Calculated properties

| Crystal | Space group | Functional | Remark | Result |
|---|---|---|---|---|
| CaIrGaSi | R3m | optB88-vdW | - | unit-cell volume (hexagonal axes) 239.7 Å³; number of formula units Z 3 |
| CuPt-ordered Ga₂PAs | - | WC | - | unit-cell volume (hexagonal axes) 262.0 Å³; number of formula units Z 3 |
| Ca₂PtAu | #225 | r²SCAN | - | unit-cell volume 353.9 Å³; number of formula units Z 4 |
| AgCuPS4 | I-4 | r²SCAN | - | unit-cell volume 302.8 Å³; number of formula units Z 2 |
| SiO2 | I-4m2 | r²SCAN | - | unit-cell volume 627.0 Å³; number of atoms in the cell 30 |
| SnTe2 | P63mc | LDA | doubtful: it relaxed to a cell whose proportions differ from the given one's by over 8% | unit-cell volume (Z = 2) 176.2 Å³ |
| CaVO3 | R-3c | r²SCAN | - | unit-cell volume (hexagonal axes) 320.4 Å³; number of atoms in the cell 30; volume per atom 10.68 Å³ |
| MgHg₅S₃Se₃ | #156 | HSE06 | - | unit-cell volume 325.4 Å³; number of formula units Z 1 |